First-principles data

- MoTi2B2 (space group No. 127): r2SCAN Ti 3d partial density of states at the Fermi level per eV per Ti atom 0.55, Mo 4d partial density of states at the Fermi level per eV per Mo atom 0.79, B 2p partial density of states at the Fermi level per eV per B atom 0.15